{"compound": "HfZr2C2", "space_group": "C2/m", "method": "first-order quasi-harmonic phonons in HSE06 (with r²SCAN's k-mesh correction)", "mean linear thermal expansivity αV/3 at 300 K from HSE06 [10⁻⁶/K]": 5.1, "average linear CTE (300–1000 K, HSE06) [10⁻⁶/K]": 6.0, "mode-averaged Gruneisen parameter ⟨γ⟩ from HSE06 at T = 300 K": 1.21, "rate of pressure rise with temperature at constant volume (HSE06, 300 K) [MPa/K]": 2.59, "Reuss bound on the bulk modulus at 300 K calculated with the HSE06 hybrid functional [GPa]": 167.8, "heat capacity at constant pressure at 300 K by HSE06 [J/(mol K)]": 100.0}
{"compound": "monoclinic Zr₂Ta₄Ga₃C₃", "space_group": "C2/c", "method": "r2SCAN", "energy above the convex hull [meV per atom]": 0.0, "E_coh [eV/atom]": 6.93, "D(EF) [per eV per atom]": 0.28, "γ_bare [mJ/(mol K²)]": 7.9, "ρ [g/cm³]": 10.69, "ΔHf (incl. SOC) [eV/atom]": -0.718}
{"compound": "tetragonal MgHgZn₂S₄", "space_group": "I4̄2m", "method": "r2SCAN", "constant-volume heat capacity (Cv, 50 K) [J/(mol K)]": 54.4, "constant-volume heat capacity (Cv, 100 K) [J/(mol K)]": 105.6, "constant-volume heat capacity (Cv, 200 K) [J/(mol K)]": 162.4, "constant-volume heat capacity (Cv, 298 K) [J/(mol K)]": 180.8, "constant-volume heat capacity (Cv, 600 K) [J/(mol K)]": 194.4, "constant-volume heat capacity (Cv, 1000 K) [J/(mol K)]": 197.6}
{"compound": "tetragonal sodium octafluoroprotactinate (Na3PaF8)", "space_group": "I4/mmm", "method": "r2SCAN", "vibrational entropy at 50 K [J/(mol K)]": 26, "vibrational entropy at 100 K [J/(mol K)]": 89, "vibrational entropy at 200 K [J/(mol K)]": 217, "vibrational entropy at 298 K [J/(mol K)]": 316, "vibrational entropy at 600 K [J/(mol K)]": 510, "vibrational entropy at 1000 K [J/(mol K)]": 659}
{"compound": "rhombohedral Nb₂GaP", "space_group": "R3̄m", "system": "constrained to the Zr₂GaP lattice", "method": "PBEsol+DMFT", "electronic specific heat coefficient [mJ/(mol K²)]": 8.924}
{"compound": "monoclinic Mg₂UNb₃N₆", "space_group": "C2/m", "method": "r2SCAN", "energy above the convex hull [meV per atom]": 48, "E_coh [eV/atom]": 6.09, "D(EF) [per eV per atom]": 0.10, "γ_bare [mJ/(mol K²)]": 2.8, "ρ [g/cm³]": 8.05, "ΔHf (incl. SOC) [eV/atom]": -1.361}
{"compound": "full-Heusler Fe₂NbAl", "method": "r2SCAN", "vibrational entropy at 50 K [J/(mol K)]": 2.0, "vibrational entropy at 100 K [J/(mol K)]": 15.6, "vibrational entropy at 200 K [J/(mol K)]": 54.8, "vibrational entropy at 298 K [J/(mol K)]": 87.2, "vibrational entropy at 600 K [J/(mol K)]": 152.0, "vibrational entropy at 1000 K [J/(mol K)]": 201.6}
{"compound": "cubic triiron silicide (Fe3Si)", "space_group": "Pm3̄n", "experimental value": "Fe3Si (Fm-3m): density = 7.24 g/cm³ (X-ray)", "method": "r2SCAN", "energy above the convex hull [meV per atom]": 0.0, "E_coh [eV/atom]": 4.88, "D(EF) [per eV per atom]": 0.39, "γ_bare [mJ/(mol K²)]": 3.72, "ρ [g/cm³]": 6.99}
{"compound": "Na2Pd3Si", "space_group": "R-3m", "method": "r2SCAN", "energy above the convex hull [meV per atom]": 0.0, "E_coh [eV/atom]": 3.63, "D(EF) [per eV per atom]": 0.38, "γ_bare [mJ/(mol K²)]": 5.34, "ρ [g/cm³]": 6.49}
{"compound": "orthorhombic lithium manganese dioxide (LiMnO2)", "space_group": "Pmmn", "method": "r²SCAN+U", "vibrational entropy at 50 K [J/(mol K)]": 2.4, "vibrational entropy at 100 K [J/(mol K)]": 12.4, "vibrational entropy at 200 K [J/(mol K)]": 41.6, "vibrational entropy at 298 K [J/(mol K)]": 68.8, "vibrational entropy at 600 K [J/(mol K)]": 128.8, "vibrational entropy at 1000 K [J/(mol K)]": 177.6}
{"compound": "tetragonal Ir₅Cu", "space_group": "P4/mmm", "system": "constrained to the Ni₅Cu lattice", "method": "PBEsol+DMFT", "electronic specific heat coefficient [mJ/(mol K²)]": 8.178}
{"compound": "orthorhombic Sr₃MgIn₂", "space_group": "Cmmm", "method": "r2SCAN", "energy above the convex hull [meV per atom]": 40, "E_coh [eV/atom]": 2.37, "D(EF) [per eV per atom]": 0.64, "γ_bare [mJ/(mol K²)]": 9.06, "ρ [g/cm³]": 4.17}
{"compound": "rhombohedral Ti₂Ta₃", "space_group": "R3̄m", "method": "PBEsol+DMFT", "electronic specific heat coefficient [mJ/(mol K²)]": 20.740}
{"compound": "tetragonal Mg₁₄ZnFeO₁₆", "space_group": "P4/mmm", "method": "r²SCAN+U", "vibrational entropy at 50 K [J/(mol K)]": 6, "vibrational entropy at 100 K [J/(mol K)]": 54, "vibrational entropy at 200 K [J/(mol K)]": 256, "vibrational entropy at 298 K [J/(mol K)]": 467, "vibrational entropy at 600 K [J/(mol K)]": 941, "vibrational entropy at 1000 K [J/(mol K)]": 1331}
{"compound": "monoclinic Ni₂V₂Se₃S₃", "space_group": "Pm", "method": "PBEsol+DMFT", "electronic specific heat coefficient [mJ/(mol K²)]": 19.81}
{"compound": "tetragonal CaRu₂Sn₂B", "space_group": "P4/mmm", "method": "r2SCAN", "energy above the convex hull [meV per atom]": 42, "E_coh [eV/atom]": 4.94, "D(EF) [per eV per atom]": 0.32, "γ_bare [mJ/(mol K²)]": 4.56, "ρ [g/cm³]": 7.38, "ΔHf (incl. SOC) [eV/atom]": -0.373}
{"compound": "NbFe5", "space_group": "F-43m", "method": "r2SCAN", "energy above the convex hull [meV per atom]": 0.0, "E_coh [eV/atom]": 4.98, "D(EF) [per eV per atom]": 0.60, "γ_bare [mJ/(mol K²)]": 8.52, "ρ [g/cm³]": 7.99}
{"compound": "monoclinic GdWO₄Cl", "space_group": "C2/m", "method": "r2SCAN", "vibrational entropy at 50 K [J/(mol K)]": 21.7, "vibrational entropy at 100 K [J/(mol K)]": 62.3, "vibrational entropy at 200 K [J/(mol K)]": 133.0, "vibrational entropy at 298 K [J/(mol K)]": 184.8, "vibrational entropy at 600 K [J/(mol K)]": 290.5, "vibrational entropy at 1000 K [J/(mol K)]": 375.2}
{"compound": "monoclinic Sc₄RhSb", "space_group": "P2₁/m", "method": "r2SCAN", "energy above the convex hull [meV per atom]": 94, "E_coh [eV/atom]": 4.74, "D(EF) [per eV per atom]": 0.73, "γ_bare [mJ/(mol K²)]": 10.26, "ρ [g/cm³]": 5.23, "ΔHf (incl. SOC) [eV/atom]": -0.722}
{"compound": "Fe3Al2Ge", "space_group": "P63/mmc", "method": "PBEsol+DMFT", "electronic specific heat coefficient [mJ/(mol K²)]": 118.50}
{"compound": "trigonal Sr₂Bi₂Te₅", "space_group": "P3̄m1", "method": "r²SCAN+rVV10", "vibrational entropy at 50 K [J/(mol K)]": 87.3, "vibrational entropy at 100 K [J/(mol K)]": 202.5, "vibrational entropy at 200 K [J/(mol K)]": 346.5, "vibrational entropy at 298 K [J/(mol K)]": 433.8, "vibrational entropy at 600 K [J/(mol K)]": 588.6, "vibrational entropy at 1000 K [J/(mol K)]": 702.9}
{"compound": "orthorhombic Fe₂Te", "space_group": "Cmcm", "method": "PBEsol+DMFT", "electronic specific heat coefficient [mJ/(mol K²)]": 5.781}
{"compound": "tetragonal TiNb₁₄In", "space_group": "P4/mmm", "method": "r2SCAN", "energy above the convex hull [meV per atom]": 29, "E_coh [eV/atom]": 6.08, "D(EF) [per eV per atom]": 1.12, "γ_bare [mJ/(mol K²)]": 42.4, "ρ [g/cm³]": 8.36}
{"compound": "tetragonal hafnium dioxide (HfO2)", "experimental value": "HfO2 (monoclinic, P21/c): standard entropy = 59.4 J/(mol K) (298 K)", "method": "r2SCAN", "S at 298.15 K [J/(mol K)]": 60.63}
{"compound": "monoclinic LaCd₁₁Zn", "space_group": "C2/m", "system": "element: La", "method": "a learned potential, harmonic, at constant volume, without any electrons' part, on a structure that the potential relaxed and DFT didn't", "harmonic heat capacity at 298 K by a learned potential [J/(mol K)]": 318}
{"compound": "BiNiO(AsO4)", "space_group": "P-1", "method": "r²SCAN+U", "vibrational entropy at 50 K [J/(mol K)]": 14.4, "vibrational entropy at 100 K [J/(mol K)]": 46.4, "vibrational entropy at 200 K [J/(mol K)]": 112.8, "vibrational entropy at 298 K [J/(mol K)]": 167.2, "vibrational entropy at 600 K [J/(mol K)]": 286.4, "vibrational entropy at 1000 K [J/(mol K)]": 382.4}
{"compound": "monoclinic Sc₉Mo₁₁Ge₄Si₁₂", "space_group": "Pm", "system": "element: Ge", "method": "a learned potential, harmonic, on a structure that the potential relaxed and DFT didn't", "ω_upper/ω_lower of the lowest phonon gap (MLIP, 1 if none)": 1.03, "MLIP zero-point energy E_ZPE [meV per atom]": 47.2, "vibrational entropy at 298 K from a machine-learning potential [J/(mol K)]": 846, "Ge-projected average phonon frequency ⟨ω⟩ (ML potential) [cm⁻¹]": 207, "MLIP-predicted per-axis RMS thermal displacement of Ge atoms at 298 K [Å]": 0.062}
{"compound": "cubic Ba₄SrSn₃O₁₂", "space_group": "Im3̄m", "method": "r2SCAN", "energy above the convex hull [meV per atom]": 126, "E_coh [eV/atom]": 5.03, "D(EF) [per eV per atom]": 0.53, "γ_bare [mJ/(mol K²)]": 25.0, "ρ [g/cm³]": 6.30, "ΔHf (incl. SOC) [eV/atom]": -2.336}
{"compound": "Rh4GaAl3", "space_group": "P4/mmm", "method": "PBEsol+DMFT", "electronic specific heat coefficient [mJ/(mol K²)]": 5.760}
{"compound": "CaAl2As2", "space_group": "R-3m", "method": "r2SCAN", "constant-volume heat capacity (Cv, 50 K) [J/(mol K)]": 27.0, "constant-volume heat capacity (Cv, 100 K) [J/(mol K)]": 67.0, "constant-volume heat capacity (Cv, 200 K) [J/(mol K)]": 102.5, "constant-volume heat capacity (Cv, 298 K) [J/(mol K)]": 113.5, "constant-volume heat capacity (Cv, 600 K) [J/(mol K)]": 122.0, "constant-volume heat capacity (Cv, 1000 K) [J/(mol K)]": 123.5}
{"compound": "trigonal YPdPt₂Ge₂", "space_group": "P3̄m1", "method": "r2SCAN", "energy above the convex hull [meV per atom]": 29, "E_coh [eV/atom]": 5.42, "D(EF) [per eV per atom]": 0.37, "γ_bare [mJ/(mol K²)]": 5.16, "ρ [g/cm³]": 11.44, "ΔHf (incl. SOC) [eV/atom]": -0.846}
{"compound": "hexagonal Hf₄MoN₃", "space_group": "P6₃/mmc", "method": "PBEsol+DMFT", "electronic specific heat coefficient [mJ/(mol K²)]": 16.896}